r²SCAN+U run on α-NaMnO2 (space group C2/m) finished: energy above the convex hull = 0.0 meV/atom, volumetric mass density = 4.23 g/cm^3; vs experimental value: NaMnO2 (β, Pmmn): density = 4.2 g/cm³
r²SCAN run on Mn4P6ON12 (space group I-43m) finished: energy above the convex hull = 0.0 meV/atom, cohesion energy = 4.85 eV/atom, volumetric mass density = 3.63 g/cm^3
r²SCAN+rVV10 run on C15H13BrO4 (space group P-1) finished: energy above the convex hull = 230 meV/atom, cohesion energy = 5.05 eV/atom, volumetric mass density = 1.77 g/cm^3
r²SCAN run on KNa2HgF8 (space group P2/m) finished: energy above the convex hull = 26 meV/atom, cohesion energy = 2.82 eV/atom, volumetric mass density = 3.88 g/cm^3, DFT+SOC formation energy = -1.954 eV/atom
r²SCAN run on C-type InP3O9 (space group Cc) finished: energy above the convex hull = 0.0 meV/atom, cohesion energy = 5.20 eV/atom, volumetric mass density = 3.38 g/cm^3; vs experimental value: InP3O9 (monoclinic, Cc): density = 3.41 g/cm³ (experimental density)
r²SCAN+rVV10 run on Zn4MnSe5 (space group I-4) finished: energy above the convex hull = 14 meV/atom, cohesion energy = 3.20 eV/atom, volumetric mass density = 5.15 g/cm^3; vs experimental value: Zn0.8Mn0.2Se (alloy, wurtzite, P63mc): density = 5.0685 g/cm³ (X-ray density, X-ray diffraction)
r²SCAN+rVV10 run on TlDyP2Se6 (space group P21) (remark: 4f levels left out) finished: energy above the convex hull = 0.0 meV/atom, volumetric mass density = 5.81 g/cm^3, DFT+SOC formation energy = -0.748 eV/atom
r²SCAN+rVV10 run on C14H21NO2S (space group P1) finished: energy above the convex hull = 135 meV/atom, cohesion energy = 4.56 eV/atom, volumetric mass density = 1.31 g/cm^3
r²SCAN run on K2Tl3PuO6 (space group C2/m) finished: energy above the convex hull = 17 meV/atom, cohesion energy = 4.07 eV/atom, volumetric mass density = 7.53 g/cm^3, DFT+SOC formation energy = -1.734 eV/atom
r²SCAN+rVV10 run on Sr4SnTe5 (space group I4/mmm) finished: energy above the convex hull = 20 meV/atom, cohesion energy = 4.05 eV/atom, volumetric mass density = 5.09 g/cm^3, DFT+SOC formation energy = -1.659 eV/atom
r²SCAN+U run on NaLiCuF4 (space group Imma) finished: energy above the convex hull = 43 meV/atom, volumetric mass density = 3.60 g/cm^3
r²SCAN run on Rb4NaPu3O12 (space group Im-3m) finished: energy above the convex hull = 0.0 meV/atom, cohesion energy = 4.88 eV/atom, volumetric mass density = 6.65 g/cm^3, DFT+SOC formation energy = -2.562 eV/atom